Simulation summary

AuHf₄N₂Sn in P6̄m2 / r²SCAN+rVV10 / cell volume: 128.5 Å³ / number of formula units Z: 1 / volume per atom: 16.06 Å³
L12 Pt3Zn in Pm-3m / GGA-PBEsol / cell volume: 58.16 Å³ / number of formula units Z: 1
Ag₃Mg₄Rh in P4/mmm / PET-MAD-S 1.6 (machine-learned potential) / cell volume: 136.1 Å³ / number of atoms in the cell: 8
SiO2 in C2/c / PBEsol+D3 (remark: doubtful: it relaxed to a cell whose proportions differ from the given one's by over 8%) / cell volume: 297.6 Å³ / number of formula units Z: 8
Cu2ZnSiS2Se2 in C2 / r²SCAN+SOC / cell volume (Z = 2): 310.8 Å³
Cd5S3Se2 in Imm2 / GGA-PBEsol / cell volume: 520.0 Å³ / number of formula units Z: 2 / volume per atom: 26.00 Å³
yttrium tritelluride in Cmcm / r²SCAN+rVV10 / cell volume (Z = 4): 482.2 Å³
CrFeMn₂Ti₂ in C2/m / r²SCAN (remark: doubtful) / cell volume (12 atoms): 162.0 Å³
NaVF4 in P21/c / PBE+U / cell volume: 330.0 Å³ / number of atoms in the cell: 24
Cu₂SeSnTe₂ in Cmc2₁ / r²SCAN / cell volume: 645.4 Å³ / number of atoms in the cell: 24
Ba₅Mg in C2/m / r²SCAN+D3(BJ) / cell volume: 672.7 Å³ / number of atoms in the cell: 12
ZnSnP2 in P-4m2 / MACE-MPA-0 (machine-learned potential) / cell volume: 93.47 Å³ / number of atoms in the cell: 4 / volume per atom: 23.37 Å³
HfPtSi in F4̄3m / GGA-PBE / cell volume: 227.8 Å³ / number of atoms in the cell: 12 / volume per atom: 18.98 Å³
NiAs-type NbS in P63/mmc / LDA / cell volume: 59.90 Å³ / number of atoms in the cell: 4
thorium nitride bromide in P4/nmm / r²SCAN / cell volume (6 atoms): 135.0 Å³
As₂Ga₃InPSb in Pmm2 / LDA / cell volume: 192.7 Å³ / number of formula units Z: 1
AlF₆KSn in P1 / PET-MAD-S 1.6+D3(BJ) (machine-learned potential) (remark: doubtful) / cell volume: 121.8 Å³ / number of formula units Z: 1
B₅EuO₁₀Zn in P2₁/c / r²SCAN / cell volume: 618.1 Å³ / number of formula units Z: 4 / volume per atom: 9.090 Å³
S₅SeSn₃ in P3m1 / PET-MAD-S 1.6+D3(BJ) (machine-learned potential) / cell volume (9 atoms): 210.4 Å³
LiBaAs in P63/mmc / r²SCAN / cell volume: 163.7 Å³ / number of atoms in the cell: 6
Ag₂CaSe₂ in I4/mmm / GGA-PBEsol / cell volume (Z = 2): 214.6 Å³
Ta3WAs4 in Cc / GGA-PBEsol / cell volume (Z = 4): 545.8 Å³ / volume per atom: 17.06 Å³
zinc-blende aluminium phosphide in F4̄3m / GGA-PBEsol / cell volume (8 atoms): 163.6 Å³
δ′-NbN in P63/mmc / GGA-PBEsol / cell volume (4 atoms): 41.70 Å³ / volume per atom: 10.42 Å³